First-principles data

Calculations on LiSr2Pt2Al (Ibam) with r2SCAN meta-GGA yield a states at the Fermi level of 0.32 per eV per atom.
Calculations on rhombohedral GeP (R3m, #160) with r2SCAN+rVV10 yield a mean phonon frequency of 242 cm-1, a Debye temperature of the mean phonon frequency of 464 K, a widest phonon gap of 84 cm-1, a zero point energy of 45.0 meV/atom and an isochoric specific heat at 298 K of 0.421 J/(g K).